Computed values

MgMoF₈ [P2/c] | HSE06+D3 | cell volume (80 atoms) 1082 Å³ | volume per atom 13.52 Å³
Mg2PdB2 [P-6m2] | r²SCAN | volume of the unit cell (Z = 1) 61.50 Å³
YFeCoSi₂ [I4̄m2] | r²SCAN | conventional cell volume 146.8 Å³ | number of atoms in the cell 10
LaInZnSe₃ [P2₁/m] | MACE-MPA-0 (machine-learned potential) | volume of the conventional unit cell 374.8 Å³ | number of formula units Z 2
AlCrNi2C [P4/mmm] | PBEsol | cell volume V (Z = 1) 53.07 Å³ | volume per atom 10.61 Å³
MgSnF₄ [C2] | r2SCAN+rVV10 | conventional cell volume (Z = 4) 327.6 Å³
ordered Ge₀.₂₅Si₀.₇₅ [R3m] | GFN1-xTB (tight binding) | cell volume V (hexagonal axes, 12 atoms) 270.4 Å³
ZnSi₇AsP [R3m] | r2SCAN+rVV10 | conventional cell volume (hexagonal axes) 605.7 Å³ | number of formula units Z 3
rocksalt holmium mononitride | PBE | unit cell volume (8 atoms) 115.9 Å³
ScPt₂Ga₄ [R3̄m] | rVV10 | conventional cell volume (hexagonal axes, 21 atoms) 368.9 Å³
ZrIrSb [P-42m] | PBEsol | unit cell volume (Z = 4) 255.3 Å³
Mo3In [Pm-3n] | PBEsol | unit-cell volume 129.5 Å³ | number of atoms in the cell 8
Tl₃La₂PuS₆ [C2/m] | r2SCAN+rVV10 | volume of the unit cell (Z = 2) 676.6 Å³ | volume per atom 28.19 Å³
CaOsSe₃ [I4/mcm] | MACE-MPA-0 (machine-learned potential) | cell volume V 443.4 Å³ | number of formula units Z 4
Al₄As₃P [P4̄3m] | PBE | volume of the unit cell 182.7 Å³ | number of formula units Z 1
Y₂ScRh₃ [P4/mmm] | BEEF-vdW | unit cell volume 115.7 Å³ | number of formula units Z 1 | volume per atom 19.28 Å³